Simulation summary

| Crystal | Symmetry | Method | Largest principal refractive index in the long-wavelength limit | Oscillator energy in the single-oscillator model of refractive index dispersion [eV] |
|---|---|---|---|---|
| trigonal PbSn3O8 (lead tin oxide) | P3221, No. 154 | r2SCAN with the gap of HSE06, with independent particles | 1.86 | 6.7 |